Calculated properties

CoNi2 (C2/m) by r²SCAN → bulk modulus 223 GPa
Y2LuScO6 (P-6m2) by MACE-MPA-0 (machine-learned potential) → bulk modulus 147 GPa
HfTi3C2N2 (Pmmm) by PET-MAD-S 1.6 (machine-learned potential) → bulk modulus 255 GPa
Sc3MgPt2 (Fd-3m) by r²SCAN → bulk modulus 103 GPa
Bi-V by r²SCAN → bulk modulus 57 GPa; vs measured: Bi (R-3m): bulk modulus = 31 GPa (polycrystal)
AcAgOSe (P4/nmm) by PBEsol → bulk modulus 73 GPa
Na2AuGaF6 (C2/m), on the lattice of Ag2AuGaF6 by PBEsol → bulk modulus 30 GPa
Dy15AsO24 (P1) by r²SCAN → bulk modulus 134 GPa
NaGdCr4S8 (Pmn21) by r²SCAN → bulk modulus 86 GPa
Cu2ZnAl (Pmm2) by r²SCAN → bulk modulus 134 GPa
Ca2TeS (P63/mmc) by r2SCAN+rVV10 → bulk modulus 51 GPa
Pb3SeSI2 (P2/m), 2 + 2 superlattice by PET-MAD-S 1.6 (machine-learned potential) → bulk modulus 17 GPa